DFT results

Ca3VN3 (Cmcm, No. 63)
functional: HSE06 + spin-orbit coupling
undoped Seebeck coefficient (a, 900 K): -1181 μV/K
undoped Seebeck coefficient (b, 900 K): -1145 μV/K
undoped Seebeck coefficient (c, 900 K): -156 μV/K

SrCuSb (P63/mmc)
functional: HSE06 + spin-orbit coupling
undoped Seebeck coefficient (300 K): 235 μV/K
undoped Seebeck coefficient (600 K): 95 μV/K
undoped Seebeck coefficient (900 K): 58 μV/K

Ti2InC (P63/mmc)
functional: HSE06 + spin-orbit coupling
undoped Seebeck coefficient (a, 600 K): 13 μV/K
undoped Seebeck coefficient (a, 900 K): 19 μV/K
undoped Seebeck coefficient (c, 900 K): -12 μV/K

Ag3Sc3TiS8 (R-3m, No. 166)
functional: HSE06 + spin-orbit coupling
undoped Seebeck coefficient (a, 900 K): 489 μV/K
undoped Seebeck coefficient (c, 900 K): 870 μV/K